Calculated properties

* Cu₂PdSrSi (space group Imm2): r2SCAN meta-GGA N_4d(EF) of Sr in states/(eV·Sr atom) 0.58, N_4d(EF) of Pd in states/(eV·Pd atom) 0.31, N_3d(EF) of Cu in states/(eV·Cu atom) 0.12, N_3p(EF) of Si in states/(eV·Si atom) 0.66
* GeSbS (space group C2/m): r²SCAN+rVV10 N_4s(EF) of Ge in states/(eV·Ge atom) 0.006, N_4p(EF) of Ge in states/(eV·Ge atom) 0.042, N_5s(EF) of Sb in states/(eV·Sb atom) 0.031, N_5p(EF) of Sb in states/(eV·Sb atom) 0.33, N_3p(EF) of S in states/(eV·S atom) 0.086
* Sn₂PdIrCa (space group P4/nmm): r2SCAN meta-GGA N_3d(EF) of Ca in states/(eV·Ca atom) 0.42, N_5d(EF) of Ir in states/(eV·Ir atom) 0.52, N_4d(EF) of Pd in states/(eV·Pd atom) 0.25, N_5s(EF) of Sn in states/(eV·Sn atom) 0.058, N_5p(EF) of Sn in states/(eV·Sn atom) 0.48
* Sr2AgHg (space group Amm2): r2SCAN meta-GGA N_4d(EF) of Sr in states/(eV·Sr atom) 0.73, N_4d(EF) of Ag in states/(eV·Ag atom) 0.019, N_5d(EF) of Hg in states/(eV·Hg atom) 0.012
* Cu₂BaLiP₂ (space group P3̄m1): r2SCAN meta-GGA N_5d(EF) of Ba in states/(eV·Ba atom) 0.30, N_3d(EF) of Cu in states/(eV·Cu atom) 0.28, N_3p(EF) of P in states/(eV·P atom) 0.69
* ZnPt₇Si₂ (space group I4/mmm): r2SCAN meta-GGA N_5d(EF) of Pt in states/(eV·Pt atom) 0.39, N_3d(EF) of Zn in states/(eV·Zn atom) 0.009, N_3p(EF) of Si in states/(eV·Si atom) 0.19
* Ga₂Ni₉Te (space group P4/mmm): r2SCAN meta-GGA N_3d(EF) of Ni in states/(eV·Ni atom) 0.76, N_4s(EF) of Ga in states/(eV·Ga atom) 0.018, N_4p(EF) of Ga in states/(eV·Ga atom) 0.10, N_5s(EF) of Te in states/(eV·Te atom) 0.024, N_5p(EF) of Te in states/(eV·Te atom) 0.33
* SnPu₃H (space group Pm3̄m): r2SCAN meta-GGA N_6d(EF) of Pu in states/(eV·Pu atom) 0.24, N_5f(EF) of Pu in states/(eV·Pu atom) 3.69, N_5s(EF) of Sn in states/(eV·Sn atom) 0.009, N_5p(EF) of Sn in states/(eV·Sn atom) 0.12, N_1s(EF) of H in states/(eV·H atom) 0.002
* ZnYGe (space group P6̄m2): r2SCAN meta-GGA N_4d(EF) of Y in states/(eV·Y atom) 0.85, N_3d(EF) of Zn in states/(eV·Zn atom) 0.015, N_4s(EF) of Ge in states/(eV·Ge atom) 0.005, N_4p(EF) of Ge in states/(eV·Ge atom) 0.11
* Mo₄Ta (space group I4/mmm): r2SCAN meta-GGA N_5d(EF) of Ta in states/(eV·Ta atom) 0.30, N_4d(EF) of Mo in states/(eV·Mo atom) 0.30
* PtIrRh₆ (space group P4/mmm): r2SCAN meta-GGA N_4d(EF) of Rh in states/(eV·Rh atom) 1.18, N_5d(EF) of Ir in states/(eV·Ir atom) 0.92, N_5d(EF) of Pt in states/(eV·Pt atom) 0.87
* Pd₄MoV (space group P4/mmm): r2SCAN meta-GGA N_3d(EF) of V in states/(eV·V atom) 1.01, N_4d(EF) of Mo in states/(eV·Mo atom) 1.00, N_4d(EF) of Pd in states/(eV·Pd atom) 0.36
* Al₃PtCa₂ (space group P6₃/mmc): r2SCAN meta-GGA N_3d(EF) of Ca in states/(eV·Ca atom) 0.29, N_5d(EF) of Pt in states/(eV·Pt atom) 0.21, N_3p(EF) of Al in states/(eV·Al atom) 0.42
* Ga₇Ir₂Mg₃ (space group C2/c): r2SCAN meta-GGA N_5d(EF) of Ir in states/(eV·Ir atom) 0.46, N_4s(EF) of Ga in states/(eV·Ga atom) 0.061, N_4p(EF) of Ga in states/(eV·Ga atom) 0.33
* Ca5ScIn6 (space group Immm): r2SCAN meta-GGA N_3d(EF) of Ca in states/(eV·Ca atom) 0.30, N_3d(EF) of Sc in states/(eV·Sc atom) 0.94, N_5s(EF) of In in states/(eV·In atom) 0.045, N_5p(EF) of In in states/(eV·In atom) 0.40
* In₃Sc₂Ca (space group P4/mmm): r2SCAN meta-GGA N_3d(EF) of Ca in states/(eV·Ca atom) 0.42, N_3d(EF) of Sc in states/(eV·Sc atom) 1.27, N_5s(EF) of In in states/(eV·In atom) 0.042, N_5p(EF) of In in states/(eV·In atom) 0.25